First-principles data

[r2SCAN+rVV10] Ti2IrS6 (C2/m): ε″ (interband, 0.5 eV) = 11, ε″ (interband, 0.75 eV) = 21, ε″ (interband, 1 eV) = 9.5, ε″ (interband, 1.25 eV) = 9.5, ε″ (interband, 1.5 eV) = 5.4, ε″ (interband, 2 eV) = 8.2
[DFT-r2SCAN] Pt8Al (Cmmm): average volume per atom = 15.1 Å³ per atom